Calculated properties

With Boltzmann equation in PET-MAD, on a structure that the potential relaxed and DFT didn't, we obtain for orthorhombic RbZnAuTe2 (Pbcm) (temperature: 300) an average phonon thermal conductivity at 300 K from Boltzmann transport with an ML potential of 0.38 W/(m·K), a phonon thermal conductivity in the direction of highest conductivity at 300 K from Boltzmann transport calculations with an ML potential of 0.50 W/(m·K), a lowest directional lattice thermal conductivity at 300 K from the Boltzmann transport equation with a machine-learning interatomic potential of 0.21 W/(m·K), a ratio of maximum to minimum directional lattice thermal conductivity at 300 K from the Boltzmann transport equation with a machine learning interatomic potential of 2.43, a direction-averaged LTC in the isotopically pure limit at 300 K (MLP-based phonon BTE) of 0.39 W/(m·K) and a mean relative phonon linewidth at 300 K (BTE, machine-learning potential) of 6.79 %.
With Boltzmann equation in PET-OMat, on a structure that the potential relaxed and DFT didn't, we obtain for cubic Cu3CdO4 (Pm-3n) (temperature: 300, grain: 50) an average phonon thermal conductivity at 300 K from Boltzmann transport with an ML potential of 5.76 W/(m·K), a phonon thermal conductivity in the direction of highest conductivity at 300 K from Boltzmann transport calculations with an ML potential of 5.76 W/(m·K), a lowest directional lattice thermal conductivity at 300 K from the Boltzmann transport equation with a machine-learning interatomic potential of 5.76 W/(m·K), a ratio of maximum to minimum directional lattice thermal conductivity at 300 K from the Boltzmann transport equation with a machine learning interatomic potential of 1.00, a direction-averaged LTC in the isotopically pure limit at 300 K (MLP-based phonon BTE) of 5.81 W/(m·K) and a mean relative phonon linewidth at 300 K (BTE, machine-learning potential) of 3.28 %.
With Boltzmann equation in PET-MAD, on a structure that the potential relaxed and DFT didn't, we obtain for ZnBeTe2 (I-42d) (temperature: 300) an average phonon thermal conductivity at 300 K from Boltzmann transport with an ML potential of 17.48 W/(m·K), a phonon thermal conductivity in the direction of highest conductivity at 300 K from Boltzmann transport calculations with an ML potential of 18.06 W/(m·K), a lowest directional lattice thermal conductivity at 300 K from the Boltzmann transport equation with a machine-learning interatomic potential of 16.33 W/(m·K), a ratio of maximum to minimum directional lattice thermal conductivity at 300 K from the Boltzmann transport equation with a machine learning interatomic potential of 1.11, a direction-averaged LTC in the isotopically pure limit at 300 K (MLP-based phonon BTE) of 18.41 W/(m·K) and a mean relative phonon linewidth at 300 K (BTE, machine-learning potential) of 0.57 %.
Calculations on orthorhombic CsTbBeSe3 (Cmcm) (temperature: 300) with Boltzmann equation in PET-OMat, on a structure that the potential relaxed and DFT didn't yield an average phonon thermal conductivity at 300 K from Boltzmann transport with an ML potential of 0.81 W/(m·K), a phonon thermal conductivity in the direction of highest conductivity at 300 K from Boltzmann transport calculations with an ML potential of 1.20 W/(m·K), a lowest directional lattice thermal conductivity at 300 K from the Boltzmann transport equation with a machine-learning interatomic potential of 0.39 W/(m·K), a ratio of maximum to minimum directional lattice thermal conductivity at 300 K from the Boltzmann transport equation with a machine learning interatomic potential of 3.10, a direction-averaged LTC in the isotopically pure limit at 300 K (MLP-based phonon BTE) of 0.82 W/(m·K) and a mean relative phonon linewidth at 300 K (BTE, machine-learning potential) of 7.80 %.